{"formula": "ordered Mg0.5Zn0.5O", "sg": "P3m1", "xc": "first-order quasi-harmonic phonons in HSE06 (with r²SCAN's k-mesh correction)", "Reuss bulk modulus at 300 K by HSE06 [GPa]": 129.9, "mean linear thermal expansion from 300 to 1000 K by HSE06 [10⁻⁶/K]": 6.6, "mean linear thermal expansion at 300 K by HSE06 [10⁻⁶/K]": 4.8, "mean Grüneisen parameter at 300 K by HSE06": 0.71, "heat capacity at constant pressure at 300 K by HSE06 [J/(mol K)]": 38.4, "thermal pressure coefficient at 300 K by HSE06 [MPa/K]": 1.87}
{"formula": "Si3PON5", "sg": "P21", "xc": "first-order quasi-harmonic phonons in HSE06 (with r²SCAN's k-mesh correction)", "Reuss bulk modulus at 300 K by HSE06 [GPa]": 147.8, "mean linear thermal expansion from 300 to 1000 K by HSE06 [10⁻⁶/K]": 2.5, "mean linear thermal expansion at 300 K by HSE06 [10⁻⁶/K]": 1.1, "mean Grüneisen parameter at 300 K by HSE06": 0.25, "heat capacity at constant pressure at 300 K by HSE06 [J/(mol K)]": 134, "thermal pressure coefficient at 300 K by HSE06 [MPa/K]": 0.47}
{"formula": "ordered InAs0.5P0.5", "sg": "P-4m2", "xc": "first-order quasi-harmonic phonons in HSE06 (with r²SCAN's k-mesh correction)", "Reuss bulk modulus at 300 K by HSE06 [GPa]": 62.0, "mean linear thermal expansion at 300 K by HSE06 [10⁻⁶/K]": 5.1, "mean Grüneisen parameter at 300 K by HSE06": 0.67, "heat capacity at constant pressure at 300 K by HSE06 [J/(mol K)]": 46.4, "thermal pressure coefficient at 300 K by HSE06 [MPa/K]": 0.96, "volume at 300 K with vibrations by HSE06 [Å³ per atom]": 27.21}
{"formula": "Zn3BeSi2O8", "sg": "C2", "xc": "first-order quasi-harmonic phonons in HSE06 (with r²SCAN's k-mesh correction)", "Reuss bulk modulus at 300 K by HSE06 [GPa]": 151.9, "mean linear thermal expansion from 300 to 1000 K by HSE06 [10⁻⁶/K]": 5.4, "mean linear thermal expansion at 300 K by HSE06 [10⁻⁶/K]": 3.7, "mean Grüneisen parameter at 300 K by HSE06": 0.64, "heat capacity at constant pressure at 300 K by HSE06 [J/(mol K)]": 237, "thermal pressure coefficient at 300 K by HSE06 [MPa/K]": 1.68}
{"formula": "Al11O15N", "sg": "P1", "xc": "first-order quasi-harmonic phonons in HSE06 (with r²SCAN's k-mesh correction)", "Reuss bulk modulus at 300 K by HSE06 [GPa]": 212.6, "mean linear thermal expansion from 300 to 1000 K by HSE06 [10⁻⁶/K]": 6.7, "mean linear thermal expansion at 300 K by HSE06 [10⁻⁶/K]": 4.8, "mean Grüneisen parameter at 300 K by HSE06": 1.07, "heat capacity at constant pressure at 300 K by HSE06 [J/(mol K)]": 435, "thermal pressure coefficient at 300 K by HSE06 [MPa/K]": 3.08}
{"formula": "Ca2LaTaO6", "sg": "Pc", "xc": "first-order quasi-harmonic phonons in HSE06 (with r²SCAN's k-mesh correction)", "Reuss bulk modulus at 300 K by HSE06 [GPa]": 130.5, "mean linear thermal expansion from 300 to 1000 K by HSE06 [10⁻⁶/K]": 10.1, "mean linear thermal expansion at 300 K by HSE06 [10⁻⁶/K]": 8.9, "mean Grüneisen parameter at 300 K by HSE06": 1.46, "heat capacity at constant pressure at 300 K by HSE06 [J/(mol K)]": 204, "thermal pressure coefficient at 300 K by HSE06 [MPa/K]": 3.56}
{"formula": "BaMg2O3", "sg": "Immm", "xc": "first-order quasi-harmonic phonons in HSE06 (with r²SCAN's k-mesh correction)", "Reuss bulk modulus at 300 K by HSE06 [GPa]": 109.3, "mean linear thermal expansion from 300 to 1000 K by HSE06 [10⁻⁶/K]": 13.62, "mean linear thermal expansion at 300 K by HSE06 [10⁻⁶/K]": 11.9, "mean Grüneisen parameter at 300 K by HSE06": 1.60, "heat capacity at constant pressure at 300 K by HSE06 [J/(mol K)]": 123.0, "thermal pressure coefficient at 300 K by HSE06 [MPa/K]": 4.01}
{"formula": "Ca2AlTaO6", "sg": "P21/c", "xc": "first-order quasi-harmonic phonons in HSE06 (with r²SCAN's k-mesh correction)", "Reuss bulk modulus at 300 K by HSE06 [GPa]": 182.5, "mean linear thermal expansion from 300 to 1000 K by HSE06 [10⁻⁶/K]": 10.0, "mean linear thermal expansion at 300 K by HSE06 [10⁻⁶/K]": 8.5, "mean Grüneisen parameter at 300 K by HSE06": 1.67, "heat capacity at constant pressure at 300 K by HSE06 [J/(mol K)]": 192, "thermal pressure coefficient at 300 K by HSE06 [MPa/K]": 4.72}
{"formula": "ordered Hf0.875Zr0.125O2", "sg": "P-1", "xc": "first-order quasi-harmonic phonons in HSE06 (with r²SCAN's k-mesh correction)", "Reuss bulk modulus at 300 K by HSE06 [GPa]": 210.2, "mean linear thermal expansion from 300 to 1000 K by HSE06 [10⁻⁶/K]": 6.8, "mean linear thermal expansion at 300 K by HSE06 [10⁻⁶/K]": 5.7, "mean Grüneisen parameter at 300 K by HSE06": 1.33, "heat capacity at constant pressure at 300 K by HSE06 [J/(mol K)]": 57.0, "thermal pressure coefficient at 300 K by HSE06 [MPa/K]": 3.58}
{"formula": "ordered Ga0.5Al0.5N", "sg": "P3m1", "xc": "first-order quasi-harmonic phonons in HSE06 (with r²SCAN's k-mesh correction)", "Reuss bulk modulus at 300 K by HSE06 [GPa]": 200.6, "mean linear thermal expansion from 300 to 1000 K by HSE06 [10⁻⁶/K]": 4.9, "mean linear thermal expansion at 300 K by HSE06 [10⁻⁶/K]": 3.2, "mean Grüneisen parameter at 300 K by HSE06": 0.80, "heat capacity at constant pressure at 300 K by HSE06 [J/(mol K)]": 32.6, "thermal pressure coefficient at 300 K by HSE06 [MPa/K]": 1.96}